We ran r2SCAN on TlNbWO₆ (No. 74) and found that its field gradient Vzz (W) is 11.5 ×10²¹ V/m² and its field gradient's asymmetry (W) is 0.43.

When body-centered tetragonal zinc oxide (uniaxial [001] strain of +2.4%, laterally clamped) is calculated with PET-OMAD-S (machine-learned potential), the energy relative to the unstrained cell is 5.052 meV/atom and the uniaxial stress, positive in tension is 5.405 GPa.

We ran r2SCAN+rVV10 on Ca₂LaBi₅ (No. 139) (remark: metallic, and in good metals electrons carry most of the heat) and found that its bulk over shear modulus is 3.33, its longitudinal sound speed is 2.89 km/s, its transverse sound speed is 1.34 km/s, its mean sound speed is 1.51 km/s, its Debye temperature is 143 K and its minimum lattice thermal conductivity is 0.32 W/(m K).

When LiTl₂LuBr₆ (No. 14) is calculated with r2SCAN+rVV10, the theoretical band gap is 3.96 eV.

When Sr2InSbP (P21/m) is calculated with r2SCAN+rVV10, the band centre from the Fermi level (filled shells, Sb 5p) is -2.17 eV, the electrons per atom (filled shells, P 3p) is 4.6 and the band centre from the Fermi level (filled shells, P 3p) is -2.19 eV.

When LaAu₂GeSi (No. 107) is calculated with r2SCAN, the colour CIELAB (L*) is 78, the colour CIELAB (a*) is -2, the colour CIELAB (b*) is 1 and the colour CIELAB (C*) is 2.

When CuSc₂(P₂O₇)₂ (No. 14) is calculated with r2SCAN+U, the other spins edge below the valence band top is 0.10 eV and the other spins edge above the conduction band bottom is 2.96 eV.

We ran r2SCAN on CuAg₃Zn₄ (No. 123) (remark: metallic, and in good metals electrons carry most of the heat) and found that its bulk over shear modulus is 3.81, its longitudinal sound speed is 4.08 km/s, its transverse sound speed is 1.80 km/s, its mean sound speed is 2.03 km/s, its Debye temperature is 247 K and its minimum lattice thermal conductivity is 0.71 W/(m K).

When P-site As (8-fold site) in MgY₂Rh₄P₃ (No. 21) (1 in every 9 substituted) is calculated with r2SCAN-L (remark: doubtful: it includes the strain energy of another functional's geometry), the substitution energy is 0.05 eV.

We ran r2SCAN on Co₂NiCuN (No. 123) and found that its absorption of a small sphere in water (400 to 700 nm) is 17 μm²/μm³ and its absorption of a small sphere in water (700 to 1350 nm) is 6.0 μm²/μm³.

When Ba₄BiSe₂ (No. 141) is calculated with r2SCAN+rVV10, the resistivity times mean free path along worst axis is 106 ×10⁻¹⁶ Ω m² and the spin polarisation of current is 54 %.

We ran r2SCAN on Ti2P (Pnnm) and found that its density is 4.62 g/cm³, its energy above competing phases is 37 meV/atom, its cohesive energy is 5.38 eV/atom and its states at Fermi level is 0.61 per eV per atom. As measured, Ti2P (phase not stated) has a density of 4.67 g/cm³ (X-ray).